rutile GeO2 (space group P42/mnm) | DFT-PBEsol | unit cell volume: 56.55 Å³ | number of formula units Z: 2 | volume per atom: 9.426 Å³
cubic perovskite BaTiO3 | DFT-PBEsol | unit cell volume: 63.20 Å³ | number of atoms in the cell: 5
Sr(SCN)2 (space group Immm) | DFT-r2SCAN | unit cell volume: 292.3 Å³ | number of atoms in the cell: 14 | volume per atom: 20.88 Å³
MoWCo4Ni2 (space group Cmmm) | EAM (force field) (remark: doubtful: it relaxed to a cell whose proportions differ from the given one's by over 8%) | unit cell volume: 193.8 Å³ | number of atoms in the cell: 16 | volume per atom: 12.11 Å³
ZrMoI7 (space group #12) | r2SCAN+rVV10 | unit cell volume (Z = 4): 1438 Å³
V3C2 (space group #167) | DFT-r2SCAN | unit cell volume (hexagonal axes): 305.1 Å³ | number of atoms in the cell: 30
TaNb2Mo3 (space group #139) | DFT-PBEsol | unit cell volume: 391.2 Å³ | number of formula units Z: 4 | volume per atom: 16.30 Å³
AgScSn2S6 (space group C2/m) | DFT-PBEsol | unit cell volume: 441.6 Å³ | number of atoms in the cell: 20 | volume per atom: 22.08 Å³